Simulation summary

When H in an interstitial position in 3C-GaP is calculated with r²SCAN, the transition level above valence band (+1/-1) is 1.02 eV.

We ran r2SCAN+rVV10 with HSE06 band edges on a Se-on-S antisite in monoclinic ordered SrSe₀.₂S₀.₈ (C2/m) (4i Wyckoff site with reduced coordinates (0.4, 0, 0.1)) and found that its transition level above valence band (+1/0) is 0.05 eV and its transition level below conduction band (+1/0) is 3.24 eV.

We ran r2SCAN+rVV10 with HSE06 band edges on Br vacancy in NaLi2CuBr4 (I-42m) (remark: further charges may be stable) and found that its transition level above valence band (+1/-1) is 2.65 eV and its transition level below conduction band (+1/-1) is 1.38 eV.

When a Te-on-Al antisite in chalcopyrite LiAlTe₂ is calculated with r2SCAN+rVV10 with HSE06 band edges, the transition level above valence band (+3/+1) is 0.04 eV, the transition level below conduction band (+3/+1) is 3.05 eV, the transition level above valence band (+1/0) is 1.01 eV, the transition level below conduction band (+1/0) is 2.07 eV, the transition level above valence band (0/-1) is 1.51 eV and the transition level below conduction band (0/-1) is 1.57 eV.

When a Tm dopant on a Cu site in P-phase Cu₂MoS₄ is calculated with DD-RSH-CAM (remark: further charges may be stable; 4f levels left out), the transition level above valence band (+2/+1) is 0.74 eV, the transition level below conduction band (+2/+1) is 1.52 eV, the transition level above valence band (+1/0) is 1.65 eV and the transition level below conduction band (+1/0) is 0.62 eV.

When a Gd dopant on a Cu site in orthorhombic Cu₂MgSiSe₄ (Pmn2₁) is calculated with r2SCAN with HSE06 band edges (remark: 4f levels left out), the transition level above valence band (0/-2) is 1.89 eV and the transition level below conduction band (0/-2) is 0.21 eV.

When a Nb dopant on a Si site in monoclinic ordered MgSiAs₀.₅P₁.₅ (C2) is calculated with HSE, the transition level above valence band (+1/0) is 0.85 eV, the transition level below conduction band (+1/0) is 1.08 eV, the transition level above valence band (0/-1) is 1.85 eV and the transition level below conduction band (0/-1) is 0.08 eV.

We ran r²SCAN on a Zr–H defect pair (Zr_{Y}–Hᵢ) in cubic Y₂O₃ and found that its transition level above valence band (+2/0) is 2.39 eV, its transition level above valence band (0/-1) is 4.47 eV and its transition level above valence band (-1/-2) is 4.80 eV.

When a Ta–vacancy defect pair (Ta_{Mo}–V_{Mo}) in molybdenite (MoS₂) (P6₃/mmc) is calculated with r²SCAN, the transition level above valence band (0/-1) is -0.11 eV.

When N vacancy in InGa3N4 (Cm) (site 2a at 0.43 0 0.74) is calculated with HSE (remark: further charges may be stable), the transition level above valence band (+1/0) is 2.16 eV and the transition level below conduction band (+1/0) is 0.02 eV.

When H in an interstitial position in monoclinic Na₄MgTeO₆ (C2) is calculated with HSE, the transition level above valence band (+1/0) is 3.66 eV, the transition level below conduction band (+1/0) is 0.94 eV, the transition level above valence band (0/-1) is 3.76 eV and the transition level below conduction band (0/-1) is 0.84 eV.

We ran HSE on a N–Sn defect pair (N_{Ge}–Sn_{Ge}) in α-Ge and found that its transition level above valence band (+1/0) is 0.35 eV, its transition level below conduction band (+1/0) is 0.40 eV, its transition level above valence band (0/-1) is 0.46 eV and its transition level below conduction band (0/-1) is 0.29 eV.

We ran HSE on Be on Al's site in AgAlO2 (Pna21) (remark: further charges may be stable) and found that its transition level above valence band (0/-1) is 0.77 eV and its transition level below conduction band (0/-1) is 1.62 eV.

We ran HSE on a Mg dopant on an In site in rhombohedral Y₃InO₆ (R3̄) (3a site at (0, 0, 0)) and found that its transition level above valence band (+1/-1) is 0.75 eV and its transition level below conduction band (+1/-1) is 4.45 eV.

When a Ce dopant on a La site in La₁₈.₁₈Si₁₈.₁₈O₆₃.₆₄ glass (mean across sites) is calculated with HSE (remark: this method failed its lab check; a learned potential made the glass; the carrier often lies away from the defect), the transition level above valence band (0/-1) is 5.18 eV and the transition level below conduction band (0/-1) is 0.65 eV.

When an Al dopant on a Zn site in orthorhombic ordered ZnTe₀.₈S₀.₂ (Imm2) (crystallographic site 4d, (x, y, z) = (0, 0.41, 0.05)) is calculated with r2SCAN+rVV10 with HSE06 band edges, the transition level above valence band (+1/-1) is 1.66 eV and the transition level below conduction band (+1/-1) is 0.31 eV.

When a Pb dopant on a Ti site in Ti₃₃.₃₃O₆₆.₆₇ glass (mean across sites) is calculated with HSE (remark: this method failed its lab check; a learned potential made the glass), the transition level above valence band (+1/0) is 1.06 eV, the transition level below conduction band (+1/0) is 3.18 eV, the transition level above valence band (0/-1) is 2.82 eV, the transition level below conduction band (0/-1) is 1.42 eV, the transition level above valence band (-1/-2) is 1.58 eV and the transition level below conduction band (-1/-2) is 2.66 eV.

When an In dopant on a Cd site in rhombohedral Rb₂Cd(SeO₃)₂ (R3̄m) is calculated with r2SCAN with HSE06 band edges, the transition level above valence band (+1/-1) is 3.98 eV and the transition level below conduction band (+1/-1) is 1.46 eV.

We ran r2SCAN with HSE06 band edges on a Si dopant on a N site in 4H-AlN (P6₃mc) (2a site at (0, 0, 0.31)) (remark: further charges may be stable) and found that its transition level above valence band (+3/+2) is 1.35 eV, its transition level below conduction band (+3/+2) is 3.96 eV, its transition level above valence band (+2/+1) is 2.04 eV, its transition level below conduction band (+2/+1) is 3.26 eV, its transition level above valence band (+1/0) is 2.04 eV and its transition level below conduction band (+1/0) is 3.26 eV.

When a F dopant on a Te site in orthorhombic BaSc₂Te₄ (Pnma) (4c site (0.09, 0.25, 0.57)) is calculated with HSE, the transition level above valence band (+1/0) is 1.02 eV and the transition level below conduction band (+1/0) is 0.02 eV.

When interstitial H in CaMgGe (Pnma) is calculated with HSE, the transition level above valence band (0/-1) is 0.00 eV and the transition level below conduction band (0/-1) is 0.29 eV.

We ran HSE on a vacancy on the Se sublattice in cubic ordered Mg₀.₂₅Hg₀.₇₅Se (P4̄3m) (remark: further charges may be stable) and found that its transition level above valence band (+2/+1) is 0.75 eV, its transition level below conduction band (+2/+1) is 0.01 eV, its transition level above valence band (+1/0) is 0.77 eV and its transition level below conduction band (+1/0) is 0.00 eV.

We ran HSE on a vacancy on the O sublattice in triclinic AlVO₄ (P1̄) (2i Wyckoff site with reduced coordinates (0.16, 0.37, 0.67)) (remark: further charges may be stable) and found that its transition level above valence band (+2/+1) is 1.86 eV, its transition level below conduction band (+2/+1) is 2.86 eV, its transition level above valence band (+1/0) is 3.76 eV and its transition level below conduction band (+1/0) is 0.96 eV.

We ran r2SCAN with HSE06 band edges on a Cr dopant on a Mg site in calcium titanate-type MgAl₂O₄ and found that its transition level above valence band (+2/+1) is 1.13 eV, its transition level below conduction band (+2/+1) is 5.99 eV, its transition level above valence band (+1/0) is 3.85 eV and its transition level below conduction band (+1/0) is 3.27 eV.

When interstitial H in Li3DySb2 (P-3m1) is calculated with r2SCAN with HSE06 band edges (remark: 4f levels left out), the transition level above valence band (0/-1) is 0.01 eV and the transition level below conduction band (0/-1) is 0.12 eV.

When Cl in an interstitial position in bixbyite In₂O₃ (Ia3̄) is calculated with DD-RSH-CAM (remark: further charges may be stable), the transition level above valence band (+3/+1) is 1.53 eV, the transition level below conduction band (+3/+1) is 2.17 eV, the transition level above valence band (+1/0) is 2.43 eV, the transition level below conduction band (+1/0) is 1.26 eV, the transition level above valence band (0/-1) is 2.60 eV and the transition level below conduction band (0/-1) is 1.10 eV.

We ran HSE on a Bi-on-Y antisite in orthorhombic YBiO₃ (Pnma) (remark: further charges may be stable) and found that its transition level above valence band (+2/0) is 0.55 eV and its transition level below conduction band (+2/0) is 3.39 eV.

When an Al–Ta defect pair (Al_{Hf}–Ta_{Hf}) in ferroelectric orthorhombic HfO₂ is calculated with r²SCAN (remark: some electrons of Al_Hf–Ta_Hf(-4) may be the host's own; Al_Hf–Ta_Hf(-4) may not be converged; some electrons of Al_Hf–Ta_Hf(-5) may be the host's own; Al_Hf–Ta_Hf(-5) may not be converged), the transition level above valence band (-4/-5) is 4.83 eV.

When a Rb-on-Sm antisite in rhombohedral RbSmO₂ (R3̄m) is calculated with r2SCAN with HSE06 band edges (remark: further charges may be stable; 4f levels left out), the transition level above valence band (-1/-2) is 1.55 eV and the transition level below conduction band (-1/-2) is 3.38 eV.

We ran HSE on Tb on Cd's site in CdSiAsP (Cc) (remark: 4f levels left out) and found that its transition level above valence band (+1/0) is 1.73 eV and its transition level below conduction band (+1/0) is 0.09 eV.

We ran r²SCAN on Al on Zr's site next to Sc on Hf's site in HfZrO4 (Pc) (an ordered alloy) (remark: Al_Zr–Sc_Hf(+2) can rearrange into a lower defect; the host may rearrange around Al_Zr–Sc_Hf(+2); the host may rearrange around Al_Zr–Sc_Hf(0); Al_Zr–Sc_Hf can rearrange into a lower defect) and found that its transition level above valence band (+2/0) is -0.13 eV.

When a native vanadium interstitial in ε-Ag₂V₄O₁₁ is calculated with r2SCAN with HSE06 band edges (remark: further charges may be stable), the transition level above valence band (+5/+4) is 1.21 eV and the transition level above valence band (+4/+3) is 1.45 eV.